Computed values

compound, symmetry, theory, NN Cd–O separation [angstrom], NN Na–O separation [angstrom], NN K–O separation [angstrom]
KNaCdO2, No. 12, DFT (r2SCAN), 2.07, 2.26, 2.70